First-principles data

Formula, Method, Remark, Result
interface between largely disordered Ni3Hf and amorphous Al2O3, DFT (r2SCAN), a learned potential made the glass; this method failed its lab check, effective metal work function 4.113 eV
interface between Pt3Si and amorphous Al2O3, DFT (r2SCAN), a learned potential made the glass; this method failed a lab check: effective work function on HfO₂, effective metal work function 5.052 eV
"interface between crystalline TaC and amorphous HfO2, with 2 interfacial O atoms per nm²", DFT (r2SCAN), a learned potential made the glass; this method failed its lab check, effective metal work function 4.498 eV
"interface between crystalline W3YN4 and amorphous HfO2, with 7 interfacial O atoms per nm²", DFT (r2SCAN), a learned potential made the glass; this method failed its lab check, effective metal work function 4.717 eV
interface between NiPt and amorphous Al2O3, DFT (r2SCAN), a learned potential made the glass; this method failed a lab check: effective work function on HfO₂, effective metal work function 5.12 eV
interface between largely disordered Ca and amorphous Al2O3, DFT (r2SCAN), a learned potential made the glass; this method failed its lab check, effective metal work function 3.105 eV
interface between Ta3Ca and amorphous ZrO2, DFT (r2SCAN), a learned potential made the glass; this method failed a lab check: effective work function on HfO₂, effective metal work function 3.590 eV
"interface between largely disordered Zn3Hf and amorphous HfO2, with 4.5 interfacial O atoms per nm²", DFT (r2SCAN), a learned potential made the glass; this method failed its lab check, effective metal work function 3.917 eV
interface between Pt3Ca and amorphous SiO2, DFT (r2SCAN), a learned potential made the glass, effective metal work function 3.47 eV; metal work function after separation from the dielectric 2.74 eV; work per unit area to separate the interface without relaxation 1.23 J/m²
interface between crystalline MoPd and amorphous HfSiO4, DFT (r2SCAN), a learned potential made the glass; this method failed its lab check, effective metal work function 4.586 eV
"interface between crystalline Ti3TaN4 and amorphous HfSiO4, with 4.5 interfacial O atoms per nm²", DFT (r2SCAN), a learned potential made the glass; this method failed its lab check, effective metal work function 5.584 eV
interface between Tc3Sb and amorphous HfO2, DFT (r2SCAN), a learned potential made the glass; this method failed a lab check: effective work function on HfO₂, effective metal work function 4.403 eV
interface between Sc3Fe and amorphous HfO2, DFT (r2SCAN), a learned potential made the glass; this method failed a lab check: effective work function on HfO₂, effective metal work function 3.408 eV